Simulation summary

| compound | symmetry | functional | result |
|---|---|---|---|
| Ca4TiN4 | P-1 | r²SCANh | cell volume V 281.0 Å³; number of atoms in the cell 18; volume per atom 15.61 Å³ |
| Zr3CuN | Cmcm | r2SCAN | cell volume V (20 atoms) 331.2 Å³ |
| CuRu2OI6 | P-1 | r²SCAN+rVV10 | cell volume V (60 atoms) 1750 Å³ |
| CeSi2 | P6/mmm | r2SCAN | cell volume V 60.24 Å³; number of formula units Z 1 |
| Ba2Pd2SeS3 | Pm | PBEsol | cell volume V 203.0 Å³; number of atoms in the cell 8 |
| Y5N | R-3m | r2SCAN | cell volume V (hexagonal axes) 485.1 Å³; number of formula units Z 3 |
| Ni5Be2H2 | I4/mmm | r2SCAN | cell volume V 140.0 Å³; number of atoms in the cell 18 |
| hcp Ni | P63/mmc | PBE | cell volume V (2 atoms) 21.85 Å³ |
| ZrGe3O8 | Immm | PBEsol | cell volume V (24 atoms) 247.9 Å³ |
| Ti2MoC3 | P63/mmc | r2SCAN | cell volume V 121.2 Å³; number of formula units Z 2 |
| Ga3P2As | Imm2 | LDA | cell volume V (12 atoms) 246.0 Å³ |
| Ti3ZrO8 | P-42m | r2SCAN | cell volume V (12 atoms) 122.3 Å³ |
| α-NaFeO2-type LiInSe2 | R-3m | PBE+rVV10L | cell volume V (hexagonal axes, Z = 3) 260.3 Å³ |
| Au3InCl6 | R-3 | HSEsol | cell volume V (hexagonal axes) 755.1 Å³; number of formula units Z 3 |
| K2LaScTe4 | C2/m | PBEsol | cell volume V 552.2 Å³; number of atoms in the cell 16; volume per atom 34.51 Å³ |
| RuPt3Ni2 | C2/m | PBEsol | cell volume V (12 atoms) 160.4 Å³ |
| Tl2Cu3GaSe4 | C222 | r²SCAN+rVV10 | cell volume V (20 atoms) 431.4 Å³; volume per atom 21.57 Å³ |
| sinoite (Si2N2O) | - | MACE-MPA-0 (machine-learned potential) | cell volume V (Z = 4) 243.9 Å³ |
| SrNi2Al9 | I41/amd | r2SCAN | cell volume V (48 atoms) 784.3 Å³; volume per atom 16.34 Å³ |
| SbAlO3 | P4mm | rev-vdW-DF2 | cell volume V (5 atoms) 57.70 Å³; volume per atom 11.54 Å³ |
| BaV2O5(SeO3) | Pnma | PBEsol | cell volume V (Z = 4) 669.6 Å³ |
| Li2Sm2Si3 | Cmcm | r2SCAN | cell volume V (28 atoms) 538.7 Å³ |
| ZnInSbTe | R3m | r²SCAN+rVV10 | cell volume V (hexagonal axes, 12 atoms) 379.1 Å³ |
| CON6 | Pnma | r²SCAN+rVV10 | cell volume V 409.6 Å³; number of atoms in the cell 32 |